* N3V4 in Fmmm: r²SCAN unit cell volume (28 atoms) 263.6 Å³, volume per atom 9.415 Å³
* MnRhSnTi in F-43m: HISS+SOC cell volume V 232.1 Å³, number of formula units Z 4
* AgBaSn in Imm2: GGA-PBEsol unit cell volume (Z = 4) 343.5 Å³, volume per atom 28.62 Å³
* BGa2N4Sc in R3m: HSE unit-cell volume (hexagonal axes) 257.8 Å³, number of atoms in the cell 24, volume per atom 10.74 Å³
* Al2AsSb in P-4m2: PET-OMat-S (machine-learned potential) unit cell volume 107.1 Å³, number of formula units Z 1, volume per atom 26.76 Å³
* CGeSi6 in Cm: r²SCAN cell volume (16 atoms) 280.9 Å³
* Ir6PtNi in P-6m2: MACE-MPA-0 (machine-learned potential) volume of the conventional unit cell (Z = 1) 114.2 Å³
* rutile GeO2 in P42/mnm: r²SCAN cell volume (6 atoms) 56.08 Å³
* Au4CdK2S4 in Ibam: PET-MAD-S 1.6 (machine-learned potential) conventional cell volume (Z = 4) 1105 Å³
* Mo4W5 in P-3m1: CHGNet 0.3.0 (machine-learned potential) unit cell volume 144.6 Å³, number of formula units Z 1, volume per atom 16.07 Å³
* Ruddlesden–Popper Ba3O7Zr2: r²SCAN unit cell volume (24 atoms) 386.2 Å³
* W5Se8Te2 in P3m1: rev-vdW-DF2 (remark: doubtful: the cell isn't fully relaxed) conventional cell volume (15 atoms) 324.6 Å³
* Br3ClI4Zr2 in P1: rev-vdW-DF2 unit cell volume 359.2 Å³, number of atoms in the cell 10
* N2NbTa in Cm: DFT-LDA volume of the unit cell 265.7 Å³, number of formula units Z 6
* Hf2MgP3 in P-3m1: r²SCAN cell volume 110.2 Å³, number of formula units Z 1
* CoVZr in Amm2: r²SCAN unit cell volume 363.1 Å³, number of formula units Z 8
* BaBr2O2Sn in P4mm: r2SCAN+rVV10 unit cell volume 131.2 Å³, number of formula units Z 1
* HfZrSi2 in Pmc21: GGA-PBE unit-cell volume 139.7 Å³, number of formula units Z 2, volume per atom 17.47 Å³
* NaFe3O2N2 in R-3m: r²SCAN unit-cell volume (hexagonal axes, 24 atoms) 239.5 Å³, volume per atom 9.980 Å³
* BaNiO8Si2Sr2 in P-3m1: GGA-PBEsol cell volume V 179.1 Å³, number of atoms in the cell 14
* cubic ZrO2 in Fm-3m: GGA-PBE cell volume 134.1 Å³, number of formula units Z 4
* PdPtF6 in R-3: PET-MAD-S 1.6 (machine-learned potential) volume of the conventional unit cell (hexagonal axes, 24 atoms) 326.1 Å³
* La2MnCrO6 in P-1: r²SCAN volume of the unit cell 238.8 Å³, number of atoms in the cell 20, volume per atom 11.94 Å³
* Cs3F4Tl in Pm-3m: HSE cell volume V 213.6 Å³, number of atoms in the cell 8